compound; symmetry; functional; remark; result; experimental value
monoclinic Bi2PdHfSe6; P2_1/c, monoclinic; r²SCAN+rVV10; -; "theoretical density 7.53 g/cm^3; energy above the lowest-energy combination of other phases 84 meV/atom; cohesive energy per atom 3.92 eV/atom"; -
monoclinic Mo4RhB4; C2/m, monoclinic; r2SCAN; -; "theoretical density 9.09 g/cm^3; energy above the lowest-energy combination of other phases 32 meV/atom; cohesive energy per atom 6.32 eV/atom; electronic DOS g(E_F) 0.43 per eV per atom"; -
cubic Ag4Hf3S8; P4_332, cubic; r²SCAN+rVV10; -; "theoretical density 6.48 g/cm^3; energy above the lowest-energy combination of other phases 36 meV/atom; cohesive energy per atom 4.91 eV/atom"; -
monoclinic NH4CrCl3; Cc, monoclinic; r²SCAN+rVV10; -; "theoretical density 2.31 g/cm^3; energy above the lowest-energy combination of other phases 1 meV/atom; cohesive energy per atom 3.38 eV/atom"; -
HfO2-doped ZrO2 glass (7 mol% HfO2); -; r²SCAN+rVV10; a learned potential made the glass; mass per unit volume 5.83 g/cm^3; -
hexagonal La7Pt3; P6_3mc, hexagonal; r2SCAN; -; "theoretical density 8.43 g/cm^3; energy above the lowest-energy combination of other phases -22 meV/atom; cohesive energy per atom 5.30 eV/atom; electronic DOS g(E_F) 0.99 per eV per atom"; -
trigonal Hf2ZrC3; P-3m1, trigonal; r2SCAN; -; "theoretical density 10.57 g/cm^3; energy above the lowest-energy combination of other phases 2 meV/atom; cohesive energy per atom 7.96 eV/atom; electronic DOS g(E_F) 0.12 per eV per atom"; -
hexagonal Mg15Mo4O21; P6_3/mcm, hexagonal; r²SCAN+U; -; "theoretical density 4.46 g/cm^3; energy above the lowest-energy combination of other phases 49 meV/atom"; -
trigonal Gd3Al5O12; P-3m1, trigonal; r2SCAN; -; "theoretical density 5.83 g/cm^3; energy above the lowest-energy combination of other phases 253 meV/atom; cohesive energy per atom 6.47 eV/atom"; Gd3Al5O12 (garnet, Ia-3d): density = 5.97 g/cm³ (theoretical density from lattice constant)
Ni60Zr29Ti11 glass; -; r2SCAN; a learned potential made the glass; "density (d) 7.662 g/cm^3; formation energy per atom -0.330 eV/atom"; -
AlO0.6N0.6 glass; -; r²SCAN+rVV10; a learned potential made the glass; mass per unit volume 3.10 g/cm^3; -
orthorhombic BaInO; Pmma, orthorhombic; PBEsol; -; "theoretical density 6.62 g/cm^3; energy above the lowest-energy combination of other phases 72 meV/atom; electronic DOS g(E_F) 0.20 per eV per atom"; -
Mn7GeN2; P4/mmm; r2SCAN; -; "theoretical density 6.37 g/cm^3; energy above the lowest-energy combination of other phases 20 meV/atom; cohesive energy per atom 3.94 eV/atom; electronic DOS g(E_F) 0.50 per eV per atom"; -
hollandite RbCr4O8; -; r²SCAN+U; -; theoretical density 4.90 g/cm^3; -
orthorhombic ordered In0.25Ga0.5Al0.25As; Amm2, orthorhombic; r2SCAN; -; "theoretical density 4.989 g/cm^3; mean nearest-neighbour distance 2.477 Å; a 4.084 Å; cell length b 8.171 Å; lattice parameter c 11.59 Å; ⟨d⟩ from the As site to its 4 NNs 2.505 Å"; -
amorphous Si62B26Mg12 oxynitride with 59% N; -; r²SCAN+rVV10; a learned potential made the glass; "density (d) 2.703 g/cm^3; Young's modulus of elasticity 160.576 GPa; average coordination number of the cations 3.802; average nearest-neighbor bond length 1.704 Å; formation energy per atom -1.726 eV/atom"; -